Calculated properties

- CaLa2Cu2O7 [I4/mmm, No. 139]: DFT (r2SCAN) quadrupole coupling size (La) 61.6 MHz, highest NQR line (La) 13.2 MHz, field gradient Vzz (Cu) 2.33 ×10²¹ V/m², field gradient's asymmetry (Cu) 0.02, quadrupole coupling size (Cu) 12.4 MHz, highest NQR line (Cu) 6.19 MHz
- BiBO3 [P21/c, No. 14], F_O, site 4e at 0.17 0.62 0.47: r2SCAN with HSE06 band edges (remark: further charges may be stable) transition level above valence band (+1/-1) 3.17 eV, transition level below conduction band (+1/-1) 1.25 eV
- hexagonal BN, H_i–H_i: DFT (r2SCAN) (remark: H_i–H_i(+2) is lower with its parts further apart) transition level above valence band (+2/0) 0.45 eV
- Mg2HgZnSe3S [Cm, No. 8], at 3 GPa: hybrid DFT (HSE06) lattice constant a 8.200 Å, lattice constant b 8.230 Å, lattice constant c 7.010 Å, density 5.036 g/cm³, mean distance to the nearest neighbour 2.418 Å, shortest distance from Se to its first shell of neighbours 2.433 Å
- TlZnPdF6 [Imma]: DFT (r2SCAN) energy above hull 52 meV/atom, cohesive energy 3.40 eV/atom, density 5.65 g/cm³, formation energy with spin-orbit coupling -1.940 eV/atom
- ThCr2Si2-type BaRh2As2: DFT (r2SCAN) mean linear thermal expansion (100 K) 10.3 ppm/K, mean linear thermal expansion (200 K) 12.9 ppm/K, mean linear thermal expansion (300 K) 13.6 ppm/K, mean linear thermal expansion (400 K) 13.9 ppm/K, mean linear thermal expansion (500 K) 14.2 ppm/K, mean linear thermal expansion (700 K) 14.5 ppm/K
- AgMg2AlSe4 [I-42m, No. 121], Cr_Mg, in the growth that favours it most: r2SCAN+rVV10 with HSE06 band edges formation energy with Fermi level at valence band top (charge +2) 0.27 eV, formation energy with Fermi level at valence band top (charge +1) 0.30 eV, formation energy with Fermi level at valence band top (charge 0) 1.20 eV, formation energy with Fermi level at valence band top (charge -1) 3.55 eV
- ScInSn [Cmcm, No. 63]: DFT (r2SCAN) states at the Fermi level 0.52 per eV per atom
- Sb on GaSb (110): r2SCAN with HSE06 band edges (remark: this method failed a lab check: a barrier's change between two contacts on one III–V crystal; this method failed a lab check: a barrier's change between two nitrides or other such compounds on Si or Ge) electron barrier 0.17 eV, hole barrier 0.37 eV; vs lab value: Sb on GaSb: Schottky barrier for electrons = 0.42 eV (300 K, n-type, highest reported value)
- Tl2B2Se7 [C2/c, No. 15]: r2SCAN+rVV10 field gradient Vzz (Tl) 4.37 ×10²¹ V/m², field gradient's asymmetry (Tl) 0.35, field gradient Vzz (B) 0.168 ×10²¹ V/m², field gradient's asymmetry (B) 0.71, quadrupole coupling size (B) 0.165 MHz, highest NQR line (B) 0.089 MHz
- AcMg2Au [Cmcm, No. 63]: DFT (r2SCAN) absorption of a small sphere in water (400 to 700 nm) 17 μm²/μm³, absorption of a small sphere in water (700 to 1350 nm) 5.0 μm²/μm³
- MgZnSeS [R3m, No. 160], Se_S, in the growth that favours it most: r2SCAN with HSE06 band edges formation energy with Fermi level at valence band top (charge 0) -0.07 eV
- orthorhombic YF3 [Pnma, No. 62], Cu_i: hybrid DFT (HSE06) (remark: further charges may be stable) zero phonon line (electron capture at charge +2) 5.79 eV, relaxation energy (electron capture at charge +2) 2.00 eV, mean phonon energy (electron capture at charge +2) 58 meV, lower bound on the Huang Rhys factor (electron capture at charge +2) 34.5, classical barrier to nonradiative capture (electron capture at charge +2) 1.79 eV, emission peak if radiative (electron capture at charge +2) 3.79 eV
- SrSb2 [Cmm2, No. 35]: r2SCAN+rVV10 electrons per atom (filled shells, Sb 5s) 1.8, band centre from the Fermi level (filled shells, Sb 5s) -9.39 eV, electrons per atom (filled shells, Sb 5p) 3.8, band centre from the Fermi level (filled shells, Sb 5p) -2.74 eV
- NaAlW2O8 [C2/c, No. 15], at 300 K: DFT (r2SCAN) median speed (heat carriers along the best direction) 1.8 km/s, median lifetime (heat carriers along the best direction) 3.4 ps
- VRu5Ga4 [P4/mmm, No. 123]: DFT (r2SCAN) nearest neighbours (Ru–Ga) 2.56 Å, nearest neighbours (V–Ru) 2.56 Å
- AlB2-type HfB2 [P6/mmm], +2% uniaxial strain along [1-100], other dimensions held: hybrid DFT (HSE06) theoretical band gap 0.00 eV; vs lab value: unstrained HfB2 (P6/mmm): band gap = 0 eV (a metal, no gap)
- Ga2TeS4 [I4/m, No. 87]: r2SCAN+rVV10 elastic constant (C16) -2.5 GPa
- PbCPH6Cl3 [Pm, No. 6]: hybrid DFT (HSE06) theoretical band gap 3.10 eV
- Y8As3Te4S [R-3m], neutral Y vacancy (next to 2 As, 1 S and 3 Te), 32-atom cell, from the pure elements: DFT (PBEsol) formation energy 2.42 eV
- La2AgIn [Fm-3m, No. 225]: DFT (r2SCAN) electrons per atom (filled shells, In 5s) 1.2, band centre from the Fermi level (filled shells, In 5s) -5.30 eV, electrons per atom (filled shells, In 5p) 2.3, band centre from the Fermi level (filled shells, In 5p) -1.18 eV
- tetragonal TbPO4, C_O: r2SCAN with HSE06 band edges (remark: further charges may be stable; 4f levels left out) transition level below conduction band (+4/+2) 6.50 eV, transition level above valence band (+2/+1) 1.60 eV, transition level below conduction band (+2/+1) 6.28 eV, transition level above valence band (+1/0) 2.34 eV, transition level below conduction band (+1/0) 5.54 eV
- Pb5GeO8 [P-1], +1% biaxial strain in the (001) plane: LAK (remark: doubtful) hole mass (harmonic mean over directions) 2.160 m_e
- GdFe6Ga6 [Immm]: DFT (r2SCAN) states at the Fermi level 0.41 per eV per atom
- CaMnSe2 [R-3m, No. 166], at 600 K: DFT (r2SCAN) frequency below which heat is carried (50%) 72 cm-1, frequency below which heat is carried (90%) 147 cm-1
- C7H3Li2NO4 [C2/c]: r2SCAN+rVV10 shifted to the HSE06 gap refractive index at long wavelengths 1.70, electronic permittivity 2.89, refractive index at 589 nm 1.73, birefringence at long wavelengths 0.330, birefringence at 589 nm 0.362, Abbe number 29
- B2 CsCl: r2SCAN0 bulk modulus 19 GPa; vs lab value: bulk modulus = 18.2 GPa (CsCl type, 300 K, adiabatic)
- Ca5Bi3 [P63/mcm, No. 193]: r2SCAN+rVV10 electrons outside the atoms per formula unit 0.12
- VMn3Ir12 [P4/mmm]: r2SCAN+SOC spin magnetisation 0.15 T
- TaTe4I [P-1, No. 2]: r2SCAN+rVV10 electrons per atom (filled shells, Ta 5d) 4.1, electrons per atom (filled shells, Te 5s) 1.9, band centre from the valence band top (filled shells, Te 5s) -10.97 eV, electrons per atom (filled shells, Te 5p) 4.0, band centre from the valence band top (filled shells, Te 5p) -2.75 eV, electrons per atom (filled shells, I 5p) 5.3
- Ta6Mo3Fe [P21/m]: DFT (r2SCAN) states at the Fermi level per eV per atom of its element (Ta 5d) 0.53, states at the Fermi level per eV per atom of its element (Mo 4d) 0.50, states at the Fermi level per eV per atom of its element (Fe 3d) 0.70
- Hg2Cd2ZnTe5 [I-4m2], (100) surface, ending in Hg2Cd2ZnTe5 over Hg2Cd2ZnTe5: r2SCAN+rVV10 outer atoms move out from slab middle (Zn) -0.64 Å, outer atoms move out from slab middle (Hg) -0.56 Å